{"compound": "CaSb2O4 (60-1) surface", "space_group": "C2/m", "system": "outermost layer a half layer of Sb, subsurface O, O, O, a half layer of Sb, Ca, a half layer of Sb, O, O, O, O, O, a half layer of Sb and Ca, from the bulk band edges", "method": "hybrid DFT (HSE06)", "surface ionization energy [eV]": 5.72}
{"compound": "BaZn2O3 (010) surface", "space_group": "Cmc21", "method": "DFT (r2SCAN)", "surface ionization energy [eV]": 4.78}
{"compound": "KAl2Br7 (001) surface", "space_group": "P21/c", "system": "outermost layer Br (out of KBr3), subsurface AlBr, Br, KBr2 (out of KBr3) and Br, from the bulk band edges", "method": "hybrid DFT (HSE06)", "surface ionization energy [eV]": 8.11}
{"compound": "Sc2Zr2O7", "space_group": "C2/m", "system": "(111) surface, ending in O over O and Sc, from the bulk band edges", "method": "hybrid DFT (HSE06)", "surface ionization energy [eV]": 7.43}
{"compound": "CaAg2F4 (241) surface", "space_group": "Cmmm", "system": "outermost layer 2 F, subsurface CaAg2, from the bulk band edges", "method": "hybrid DFT (HSE06)", "surface ionization energy [eV]": 7.18}
{"compound": "Fr4TlBr5 (110) surface", "space_group": "I4", "system": "film thickness 16.0 Å", "method": "DFT (PBEsol)", "surface ionization energy [eV]": 4.85}
{"compound": "In2Ga2As3Sb", "space_group": "Cm", "system": "(010) surface, 10.6 Å film", "method": "DFT (r2SCAN)", "surface ionization energy [eV]": 4.98}
{"compound": "pyrite-type PtN2 (110) surface", "system": "outermost layer PtN2 (out of Pt2N2), subsurface N, from the bulk band edges", "method": "DFT (r2SCAN)", "surface ionization energy [eV]": 5.31}
{"compound": "Rb2ZnBr4", "space_group": "Pnma", "system": "(001) surface, ending in Rb over 2 Br, from the bulk band edges", "method": "hybrid DFT (HSE06)", "surface ionization energy [eV]": 6.66}
{"compound": "MgZn2Te3 (010) surface", "space_group": "Imm2", "method": "DFT (r2SCAN)", "surface ionization energy [eV]": 5.77}
{"compound": "LaCrTeO6", "space_group": "P-31c", "system": "(0001) surface, ending in half a plane of La over 3 O, from the bulk band edges", "method": "hybrid DFT (HSE06)", "surface ionization energy [eV]": 4.72}
{"compound": "Ca2ScTaN4 (31-1) surface", "space_group": "P2/m", "system": "outermost layer Ca2ScTaN4, subsurface Ca2ScTaN4, from the bulk band edges", "method": "DFT (r2SCAN)", "surface ionization energy [eV]": 2.98}
{"compound": "GeTe2", "space_group": "I-42d", "system": "(100) surface, ending in half a plane of Ge over 2 Te, from the bulk band edges", "method": "hybrid DFT (HSE06)", "surface ionization energy [eV]": 5.08}
{"compound": "ZnCr2O4 (311) surface", "space_group": "Fd-3m", "system": "outermost layer a half layer of Cr, subsurface 3 O, from the bulk band edges", "method": "r2SCAN+U", "surface ionization energy [eV]": 5.88}
{"compound": "TiV2O4", "space_group": "Fd-3m", "system": "(111) surface, ending in half a plane of V over 4 O, from the bulk band edges", "method": "r2SCAN+U", "surface ionization energy [eV]": 3.19}
{"compound": "SrPo", "space_group": "Fm-3m", "system": "(110) surface, 11.9 Å film", "method": "DFT (r2SCAN)", "surface ionization energy [eV]": 4.07}
{"compound": "K2LaReN4 (100) surface", "space_group": "I-4", "system": "film thickness 15.2 Å", "method": "hybrid DFT (HSE06)", "surface ionization energy [eV]": 3.96}
{"compound": "Ga2SbAs (120) surface", "space_group": "Pna21", "method": "r2SCAN+rVV10", "surface ionization energy [eV]": 4.90}
{"compound": "perovskite ThTaN3 (110) surface", "method": "DFT (r2SCAN)", "surface ionization energy [eV]": 5.15}
{"compound": "Rb2VF2Cl4 (110) surface", "space_group": "C2/m", "system": "film thickness 22.4 Å", "method": "DFT (PBEsol)", "surface ionization energy [eV]": 5.48}
{"compound": "beta-TeI", "space_group": "C2/m", "system": "free-standing 2D crystal, number of layers: 1", "method": "HSE06+D3(BJ)", "surface ionization energy [eV]": 6.38}
{"compound": "As2Te2S (0001) surface", "space_group": "R-3m", "method": "r2SCAN+D4", "surface ionization energy [eV]": 4.98}
{"compound": "ZnInGaSe4", "space_group": "I-4", "system": "(110) surface, ending in half a plane of InSe2 over Se, from the bulk band edges", "method": "hybrid DFT (HSE06)", "surface ionization energy [eV]": 6.33}
{"compound": "MoO3 (110) surface", "space_group": "Pna21", "system": "outermost layer a half layer of O, subsurface a half layer of O and Mo2O3, from the bulk band edges", "experimental value": "MoO3 (Pnma): surface ionisation energy = 9.5 eV", "method": "DFT (r2SCAN)", "surface ionization energy [eV]": 8.08}